Computed values

| Formula | Symmetry | Functional | per-axis rms displacement of Ni atoms from equilibrium at 298 K [Å] | per-axis rms displacement of Rh atoms from equilibrium at 298 K [Å] | per-axis rms displacement of F atoms from equilibrium at 298 K [Å] |
|---|---|---|---|---|---|
| NiRhF6 | No. 148 | r2SCAN+U | 0.083 | 0.074 | 0.106 |